## Sc4ZnC2Bi (P-6m2)
DFT-r2SCAN results
average Bader charge of Sc: 1.63 e
average Bader charge of Zn: -1.04 e
average Bader charge of C: -2.27 e
average Bader charge of Bi: -0.92 e

## Cu2GeS3(010) [Cc] grown on As2Te3(001) [C2/m]
r2SCAN+rVV10 results
interface separation energy: 0.33 J/m^2
smallest cross-interface atomic separation: 2.46 angstrom
interface dipole barrier: 0.45 eV

## TiTa3Mn4 (P4/mmm)
DFT-r2SCAN results
electronic DOS at the Fermi energy: 0.54 per eV per atom

## Sc4Cu2AuGa (R-3m)
DFT-r2SCAN results
single-crystal elastic constant C11: 168 GPa
single-crystal elastic constant C12: 70.1 GPa
single-crystal elastic constant C13: 58.7 GPa
single-crystal elastic constant C33: 180 GPa
single-crystal elastic constant C44: 40.1 GPa
single-crystal elastic constant C14: -19.1 GPa

## TeO2 (Ima2)
DFT-r2SCAN results
electron effective mass along a: 0.27 m_0
m_e* along c: 0.99 m_0
electron effective mass along b: 7.5 m_0

## amorphous 47.7La2O3–34.4SiO2–8.6Al2O3–9.4ZrO2 (mol%)
r2SCAN+rVV10 results
remark: a learned potential made the glass
ε_∞: 3.72
static dielectric constant ε_0: 19.3

## Ta5WC3 (P3m1)
DFT-r2SCAN results
bulk modulus B_0: 281 GPa

## MgIn2Te2Se2 (C2)
r2SCAN+rVV10 shifted to the HSE06 gap results
calculated blueshift of the absorption onset from the bandgap: 0.19 eV
threshold energy for direct absorption of 10 per micrometer: 2.72 eV
α_direct at λ = 589 nm: 1.0 per μm
photovoltaic efficiency limit of a 0.5 μm film from direct optical transitions: 20.4 %

## Ir3Ni (R-3m)
MACE-MPA-0 (machine-learned potential) results
stiffness matrix element C44: 144.4 GPa
VRH Poisson's ratio: 0.287
polycrystalline longitudinal sound velocity: 5.441 km/s
transverse acoustic velocity v_T in polycrystalline form: 2.971 km/s
Debye temperature Θ_D from the average sound velocity: 412.1 K

## LaFe2AsN (Cmcm)
DFT-r2SCAN results
heat of formation: -0.80 eV atom⁻¹

## LiLa2CrO6 (P-1)
r2SCAN+U results
mean Li Bader volume: 3.0 Å³
mean La Bader volume: 18.7 Å³
mean Cr Bader volume: 7.5 Å³
mean O Bader volume: 15.2 Å³

## LaRh2GaGe (I4mm), neutral V_La center, 25-atom cell, from the pure elements
mBEEF results
remark: doubtful: it includes the strain energy of another functional's geometry
formation energy: 4.18 eV

## FePt4Ni4 (I4/mmm), -2.4% uniaxial strain along [100]
EAM (force field) results
cell volume per atom: 12.3 Å³/atom

## BiAm3Sn4O14 (R-3m)
DFT-r2SCAN results
closest Sn–O contact distance: 2.06 angstrom
closest Am–O contact distance: 2.29 angstrom
closest Bi–O contact distance: 2.31 angstrom

## PdNiPtSi2 (Pmc2_1), +1.2% biaxial strain in the (100) plane
DFT-PBEsol results
calculated band gap: 0.00 eV

## RhTeCl (C2/m)
r2SCAN+rVV10 shifted to the HSE06 gap results
589 nm refractive index along an indicatrix axis inclined at 55° to a: 3.42
refractive index n_b at 589 nm: 3.91
refractive index n for 589 nm light polarised at 26° to the c axis: 4.50

## rhombohedral alite (Ca3SiO5), valence-band holes
HSE06 + SOC results
(PF/τ)_max (300 K): 8.8 ×10¹⁰ W/(m K² s)
(PF/τ)_max (600 K): 8.5 ×10¹⁰ W/(m K² s)
(PF/τ)_max (900 K): 6.9 ×10¹⁰ W/(m K² s)

## Be2PoTe (I-42d), (112) surface
r2SCAN+rVV10 results
surface energy γ: 0.67 J/m^2

## SrPd4Zn6 (P-6m2)
DFT-r2SCAN results
Pd 4d orbital occupancy per atom: 9.6
palladium 4d band centre (filled states only, Fermi level at zero): -3.12 eV
Zn 3d orbital occupancy per atom: 10
zinc 3d band centre (filled states only, Fermi level at zero): -7.32 eV

## TlScS2 (P63/mmc)
DFT-r2SCAN results
high-frequency dielectric constant: 7.89
lattice contribution to the static dielectric constant: 20.0
n: 2.81
birefringence magnitude: 0.142
sub-bandgap reflectance: 0.226
electronic polarizability α_e: 15.4 Å³ per formula unit

## Li2EuGeO4 (I-42m)
r2SCAN shifted to the HSE06 gap results
calculated blueshift of the absorption onset from the bandgap: 0.22 eV
threshold energy for direct absorption of 10 per micrometer: 3.76 eV
α_direct at λ = 589 nm: 0.00 per μm
photovoltaic efficiency limit of a 0.5 μm film from direct optical transitions: 16.9 %

## In2TiO5 (Pnma)
DFT-HSE06 results
calculated minimum direct energy gap: 3.72 eV
bandgap calculated with spin–orbit coupling (SOC): 3.69 eV

## Au4Al3 (I4/mmm)
DFT-r2SCAN results
closest Au–Al contact distance: 2.59 angstrom

## ordered Ca3Mg0.5Zn0.5 (I4/mmm)
DFT-r2SCAN results
Zn 3d orbital occupancy per atom: 10
zinc 3d band centre (filled states only, Fermi level at zero): -7.00 eV